Calculated properties

Within DFT-HSE06, Al2 Ge1 Mg1 N4 (I-42m) is found to have an electronic contribution to the dielectric constant of 4.38, a refractive index n of 2.09, a birefringence of 0.044, a reflectance R (hν < E_g) of 0.125 and an electronic dipole polarizability of 11.2 Å³ per formula unit.
Within DFT-r2SCAN, the 1s core orbital of oxygen in BT2 (BaTi2O5) (Pnma) (reference: IrO2, in space group 136) is found to have a VBM-referenced binding energy (BE) of 527.64 eV, a BE shift of -2.36 eV, an initial-state contribution to the core-level shift of -3.66 eV and a core-hole screening contribution to the binding energy shift of 1.30 eV.
Ag4 Hf1 Te4 (I-42m) was studied in r2SCAN and r2SCAN+rVV10 (remark: signs depend on the cell's orientation), where its electronic contribution to the electro-optic coefficient r41 equals -1.22 pm/V and its electronic contribution to the electro-optic coefficient r63 equals -1.22 pm/V.
A vacancy on the S sublattice (VS) in Rh1 S1 Sn1 (P21/c) was studied in r2SCAN with HSE06 band edges (remark: further charges may be stable), where its charge-state transition level (0/-2) referenced to the VBM equals 0.42 eV and its charge-state transition level (0/-2) under the CBM equals 0.13 eV.
Within DFT-r2SCAN, Ag1 Al1 S4 Zn2 (I-4) is found to have a net magnetization of 0.00 μB per atom.
Within DFT-r2SCAN, ilmenite-type ZnSiO3 (R-3) (-1% biaxial strain in the (10-10) plane) (remark: doubtful) is found to have an orientationally averaged effective hole mass (harmonic average) of 1.997 mₑ.
Within r2SCAN+rVV10, Tl2HgNpI6 (R3) is found to have an electron effective mass of 15.00 mₑ.
trilithium tantalate (Li3TaO4) (P2/c) was studied in DFT-r2SCAN, where its electron effective mass along a direction 19° from the reciprocal axis c* equals 1.2 mₑ, its effective mass of electrons along the crystallographic b axis equals 1.5 mₑ and its electron effective mass m_e* at 19° from a equals 2.6 mₑ.
F11 Ni1 Pt2 (Ibam) was studied in r2SCAN+U+rVV10, where its magnitude of the Ni spin magnetic moment with spin-orbit coupling equals 1.79 μB, its magnitude of the Pt spin magnetic moment with spin-orbit coupling equals 0.05 μB and its net μ_spin (SOC) equals 2.24 μB per formula unit.
Within r2SCAN+rVV10, La2 S6 Tl3 Y1 (C2/m) is found to have a calculated band gap of 2.01 eV.
the Ag1 Ca1 Sb1(210) surface (Pnma) (terminated by Sb over Ca, from the bulk band edges) was studied in DFT-HSE06, where its E_vac − E_VBM equals 3.78 eV.
Within r2SCAN+rVV10, Er1 Rb3 Te6 Tm2 (C2/m) is found to have a cell volume per atom of 35.9 A^3/atom.
Nb2 Se1 (P4/nmm) was studied in r2SCAN+D3(BJ), where its ΔE_f equals -0.63 eV per atom.
Within DFT-r2SCAN, Cr11 K3 S18 (C2/m) (at 600 K) is found to have a κ_lat (a axis) of 1.5 W/mK, a lattice thermal conductivity κ_l in the b direction of 4.0 W/mK and a lattice thermal conductivity along [001] of 1.2 W/mK.
Within DFT-r2SCAN, Hf3 Nb1 Zn8 (R3m) is found to have a calculated band gap of 0.00 eV.
Within DFT-r2SCAN, C5 Nb5 Ti1 (Cm) is found to have a shear modulus of 172 GPa and a Young's modulus of 419 GPa.
Within DFT-r2SCAN, P2 S1 Sc3 (Immm) is found to have a cell volume per atom of 18.4 A^3/atom.
Be1 Cd4 S2 Te3 (R3m) was studied in PET-MAD-S 1.6 (machine-learned potential), where its second-order elastic constant C44 equals 13.88 GPa, its polycrystalline Poisson's ratio ν (Hill average) equals 0.342, its polycrystalline longitudinal elastic wave velocity v_l equals 3.621 km/s, its aggregate shear-wave velocity V_S equals 1.776 km/s and its Debye characteristic temperature from elastic data equals 194.4 K.
Within PET-MAD-S 1.6 (machine-learned potential), rhombohedral perovskite BiAlO3 (+6.75% shear strain between [1-100] and [11-20]) is found to have a strain energy per atom of 15.78 meV atom⁻¹ and a shearing stress (τ) of 6.761 GPa.
A native Dy interstitial (Dy_i) in cubic dysprosium(III) oxide was studied in DFT-HSE06, where its 0–0 transition energy for hole capture starting from charge state +2 equals 3.98 eV, its reorganisation energy λ for hole capture by a centre of charge +2 equals 0.88 eV, its mean energy of the phonons coupled to hole capture by a centre of charge +2 equals 50 meV, its lower bound to the Huang-Rhys S factor for hole capture at a centre in charge state +2 equals 17.6, its classical hole capture barrier (q = +2) equals 2.73 eV and its emission peak energy for radiative hole capture in charge state +2 equals 3.10 eV.
Within r2SCAN shifted to the HSE06 gap, Bi1 Ga1 O3 (Pnma) is found to have a direct-transition absorption onset at α = 1 × 10⁴ cm⁻¹ of 4.32 eV, a calculated absorption onset relative to the band gap of 0.32 eV, a direct-transition absorption onset at α = 10 × 10⁴ cm⁻¹ of 4.38 eV, an α at 589 nm (direct transitions only) of 0.00 per μm and a maximum theoretical PV efficiency for a 0.5-micrometer-thick absorber (direct absorption only) of 0.0 %.
Within DFT-r2SCAN, Mo3ZnSi5 (P6122) is found to have a net magnetization of 0.00 μB per atom.
ScHf2Zr3 (P-62m) was studied in DFT-r2SCAN, where its number of electrons per f.u. not assigned to any atom equals 0.09.
a MgSiAs2(110) (I-42d)/Ho2O2Se(0001) (P-3m1) stack was studied in r2SCAN+rVV10 with HSE06 band edges (remark: 4f levels left out), where its E_v(film) - E_v(substrate) equals 0.579 eV and its E_c(film) - E_c(substrate) equals -0.627 eV.
the Fe1 O6 Sr1 Te1(001) surface (C2) (terminated by a half layer of Sr over O) was studied in DFT-r2SCAN, where its average surface formation energy equals 0.94 J/m^2 and its azimuthally averaged mean surface stress (tensile > 0) equals -1.0 N/m.
Ge1 Os2 Ti1 (Fm-3m) was studied in HISS, where its min. optical phonon freq. at Γ (imag. as negative) equals 203.2 cm^-1.
Within r2SCAN+rVV10, glassy Ge24As7Te29Se40 (at.%) (remark: a learned potential made the glass; its conductivities tend to be high) is found to have a Cahill-Pohl minimum thermal conductivity at room temperature of 0.25 W/mK, a Cahill–Pohl κ_min(T → ∞) of 0.25 W/mK, a longitudinal acoustic velocity of 2.19 km/s and a transverse sound velocity of 1.20 km/s.
Within DFT-HSE06, Cs2 H2 S1 Se1 (P-1) (P-1 order with 0% unlike pairs) (remark: doubtful: the cells may differ in a second way, such as a distortion that only some of them made, so their differences needn't come from the stated change) is found to have a calculated band gap of 3.99 eV.
Within DFT-PBEsol, Hg2 Sr3 (P4/mbm) is found to have a net magnetization of 0.00 μB per atom.
SrAlVO5 (C2/c) was studied in DFT-r2SCAN, where its E_above_hull equals 72 meV atom⁻¹, its cohesive energy equals 6.08 eV per atom and its ρ equals 4.16 g cm⁻³.
Li1 Ni2 P2 (I4/mmm) was studied in DFT-r2SCAN, where its shear modulus equals 48.1 GPa, its Young's modulus equals 129 GPa, its Poisson's ratio equals 0.34, its ρ equals 4.85 g cm⁻³, its bulk modulus equals 130 GPa and its universal anisotropy factor A_U equals 1.3.
Au3 Mg2 Sc1 (P4/mmm) was studied in DFT-r2SCAN, where its real part of the dielectric constant at a wavelength of 633 nm equals -12 and its absorptive part ε_2 of the complex permittivity for 633 nm light equals 14.